First-principles data

Calculations on TeSe4 (Cc) with r2SCAN+SOC (remark: The undoped crystal's own electrons and holes change the coefficient by 10 μV/K or more up to 10¹⁸ per cm³ at 600 K and up to 10¹⁹ at 900 K, and the second set's often at heavier doping and lower temperature too. Those values hang on the gap, and on giving electrons and holes the same relaxation time. r2SCAN usually makes a gap too narrow. HSE06 gives these bands a gap of 1.09 eV) yield a undoped conductivity over relaxation time (best conducting, 600 K) of 0.021 ×10¹⁸ per Ω m s, a undoped conductivity over relaxation time (best conducting, 900 K) of 0.34 ×10¹⁸ per Ω m s, a undoped conductivity over relaxation time (second, 600 K) of 0.0066 ×10¹⁸ per Ω m s, a undoped conductivity over relaxation time (second, 900 K) of 0.11 ×10¹⁸ per Ω m s, a undoped conductivity over relaxation time (third, 600 K) of 0.0024 ×10¹⁸ per Ω m s and a undoped conductivity over relaxation time (third, 900 K) of 0.041 ×10¹⁸ per Ω m s.
Calculations on hexagonal LuAuSi (P6̄m2) with r2SCAN+SOC (remark: The undoped crystal's own electrons and holes change the coefficient by 10 μV/K or more up to 10²⁰ per cm³ at 300 K, up to 10²⁰ at 600 K and up to 10²¹ at 900 K, and the second set's often at heavier doping and lower temperature too. Those values, of which some even have their sign reversed, hang on the overlap, and on giving electrons and holes the same relaxation time. r2SCAN can close a real gap. HSE06 gives these bands no gap) yield a undoped conductivity over relaxation time (300 K) of 85 ×10¹⁸ per Ω m s, a undoped conductivity over relaxation time (600 K) of 86 ×10¹⁸ per Ω m s and a undoped conductivity over relaxation time (900 K) of 88 ×10¹⁸ per Ω m s.
Calculations on hexagonal BaAu₂ (P6/mmm) with r2SCAN+SOC (remark: The undoped crystal's own electrons and holes change the coefficient by 10 μV/K or more up to 10²¹ per cm³ at 300 K, up to 10²¹ at 600 K and up to 10²¹ at 900 K, and the second set's often at heavier doping and lower temperature too. Those values, of which some even have their sign reversed, hang on the overlap, and on giving electrons and holes the same relaxation time. r2SCAN can close a real gap. HSE06 gives these bands no gap) yield a undoped conductivity over relaxation time (a, 300 K) of 420 ×10¹⁸ per Ω m s, a undoped conductivity over relaxation time (a, 600 K) of 410 ×10¹⁸ per Ω m s, a undoped conductivity over relaxation time (a, 900 K) of 410 ×10¹⁸ per Ω m s, a undoped conductivity over relaxation time (c, 300 K) of 200 ×10¹⁸ per Ω m s, a undoped conductivity over relaxation time (c, 600 K) of 200 ×10¹⁸ per Ω m s and a undoped conductivity over relaxation time (c, 900 K) of 200 ×10¹⁸ per Ω m s.
With HSE06+SOC, we obtain for rhombohedral Rb₃Au₃Sb₂ (R3̄m) a undoped conductivity over relaxation time (a, 900 K) of 0.0017 ×10¹⁸ per Ω m s and a undoped conductivity over relaxation time (c, 900 K) of 0.00092 ×10¹⁸ per Ω m s.